Calculations on ZrTiGe2 [P2/m] with DFT-PBE yield a unit cell volume (4 atoms) of 72.20 Å³ and a volume per atom of 18.05 Å³.

With DFT-r2SCAN, we obtain for YScPb [I4/mmm] a unit cell volume (Z = 4) of 326.7 Å³ and a volume per atom of 27.22 Å³.

With DFT-PBEsol, we obtain for As1 Ca1 Cu1 [P6_3/mmc] a cell volume V (6 atoms) of 116.3 Å³ and a volume per atom of 19.38 Å³.

With r2SCAN0, we obtain for isoferroplatinum (FePt3) a unit cell volume (4 atoms) of 58.36 Å³.

Calculations on Si2CGe [Fmm2] with DFT-HSE06 yield a unit-cell volume (16 atoms) of 260.6 Å³.

Calculations on Fe7Sn7F34 [C2/m] with LDA+U (remark: not the ground state) yield a unit-cell volume of 1232 Å³ and a number of atoms in the cell of 96.

With PET-OMAD-S (machine-learned potential), we obtain for S1 Te6 Zn7 [R-3m] a volume of the conventional unit cell (hexagonal axes) of 907.9 Å³ and a number of atoms in the cell of 42.

Calculations on Hg4 S3 Se1 [P-43m] with DFT (LDA) yield a unit cell volume of 199.9 Å³ and a number of formula units Z of 1.

Calculations on B1 Co6 Mn1 Ni6 [R-3] with DFT-r2SCAN yield a cell volume (hexagonal axes, 42 atoms) of 447.7 Å³ and a volume per atom of 10.66 Å³.

Calculations on NbTe [P63/mmc] with DFT-r2SCAN yield a cell volume (4 atoms) of 86.75 Å³.

With DFT-r2SCAN, we obtain for As2 Ge2 Zr5 [Cmce] a unit cell volume of 703.1 Å³ and a number of atoms in the cell of 36.

Calculations on zincblende indium(III) arsenide with HSEsol yield a cell volume of 221.3 Å³ and a number of atoms in the cell of 8.

Calculations on Ag1 Al1 Co1 [I4mm] with MACE-MPA-0 (machine-learned potential) yield a unit cell volume (6 atoms) of 84.30 Å³.

Calculations on B1 S3 Y1 [P2_1] with r2SCANh yield a volume of the conventional unit cell of 190.0 Å³ and a number of formula units Z of 2.

With DFT-HSE06, we obtain for Al1 H5 Mg1 [C222_1] a volume of the conventional unit cell (28 atoms) of 248.6 Å³.

With r2SCANh, we obtain for Ge2 O6 Ti1 [C2/c] a cell volume V (Z = 4) of 459.0 Å³ and a volume per atom of 12.75 Å³.

Calculations on Fe12 Ni1 Pd3 [Pm-3m] with DFT-r2SCAN yield a conventional cell volume of 201.2 Å³ and a number of formula units Z of 1.

With DFT-r2SCAN, we obtain for Mo1 Ni2 V5 [P-4m2] a volume of the conventional unit cell (8 atoms) of 102.4 Å³.

With DFT-r2SCAN, we obtain for Mo1 O6 Zr2 [P2_1/c] a unit cell volume of 446.0 Å³ and a number of atoms in the cell of 36.

Calculations on ZnBe4Te5 [I-4] with r2SCAN+rVV10 yield a cell volume V (20 atoms) of 468.8 Å³.

Calculations on As2 Ca1 Mn2 [P-3m1] with r2SCAN+rVV10 yield a unit cell volume of 106.2 Å³ and a number of formula units Z of 1.

Calculations on Cu1 Hf4 Pt1 [P4/mmm] with LAK yield a cell volume of 118.1 Å³ and a number of atoms in the cell of 6.

With DFT-PBEsol, we obtain for Pt1 Si2 Zn1 [P-3m1] a volume of the unit cell (4 atoms) of 65.80 Å³.

With PET-MAD (a learned potential that was trained on r2SCAN), at its own relaxed structure and not DFT's, we obtain for Al2 Li3 [R-3m] a unit cell volume (hexagonal axes) of 245.3 Å³, a number of formula units Z of 3 and a volume per atom of 16.35 Å³.